Compound; Space group; Theory; Result
ZnBeTe2; Pmn21; r²SCAN and r²SCAN+rVV10; "largest Pockels coefficient 1.90 pm/V; largest n3r 38.6 pm/V; largest n3r over the permittivity along the field 4.13 pm/V"
chalcopyrite magnesium silicon diphosphide; -; r2SCAN; "largest Pockels coefficient 2.73 pm/V; largest n3r 58.6 pm/V; largest n3r over the permittivity along the field 5.81 pm/V"
orthorhombic CsBeF₃; Pnma, no. 62; r2SCAN; "largest Pockels coefficient 0.00 pm/V; largest n3r 0.00 pm/V; largest n3r over the permittivity along the field 0.00 pm/V"
triclinic BaLaZnNbO₆; P1, no. 1; r2SCAN; "largest Pockels coefficient 10.1 pm/V; largest n3r 105 pm/V; largest n3r over the permittivity along the field 2.82 pm/V"
orthorhombic Na₃VOS₃; Cmc2₁, no. 36; r2SCAN; "largest Pockels coefficient 2.52 pm/V; largest n3r 18.0 pm/V; largest n3r over the permittivity along the field 2.04 pm/V"
ZrAuIn; F-43m; r2SCAN; "largest Pockels coefficient 4.27 pm/V; largest n3r 402 pm/V; largest n3r over the permittivity along the field 17.0 pm/V; refractive index 4.55"
monoclinic Ag₂HgGeS₄; Pc, no. 7; r2SCAN; "largest Pockels coefficient 8.60 pm/V; largest n3r 178 pm/V; largest n3r over the permittivity along the field 13.7 pm/V"
orthorhombic Y₂(CO₃)₂(C₂O₄)·2H₂O; Cmcm, no. 63; r²SCAN+rVV10; "largest Pockels coefficient 0.00 pm/V; largest n3r 0.00 pm/V; largest n3r over the permittivity along the field 0.00 pm/V"